DFT results

crystal	space group	theory	result
Ag$_{5}$Al	Cmmm	DFT-r2SCAN	volume of the unit cell 202.5 Å³; number of formula units Z 2; volume per atom 16.88 Å³
Pd3Sn	Fm-3m	DFT-PBEsol	volume of the unit cell 252.1 Å³; number of formula units Z 4; volume per atom 15.75 Å³
Ca$_{5}$Si$_{3}$	I4/mcm	DFT-r2SCAN	volume of the unit cell (32 atoms) 862.4 Å³
LaNiO$_{3}$	Pbcm	DFT-r2SCAN	volume of the unit cell (Z = 4) 277.4 Å³
RuCu$_{2}$O$_{5}$	I4mm	rev-vdW-DF2	volume of the unit cell (16 atoms) 266.8 Å³
karrooite (MgTi$_{2}$O$_{5}$)	Cmcm	DFT (LDA)	volume of the unit cell (Z = 4) 350.7 Å³
La$_{2}$Ni$_{3}$	Cmce	DFT-r2SCAN	volume of the unit cell 379.0 Å³; number of atoms in the cell 20; volume per atom 18.95 Å³
B20 MnSi	P2$_{1}$3	DFT-PBEsol	volume of the unit cell 89.36 Å³; number of formula units Z 4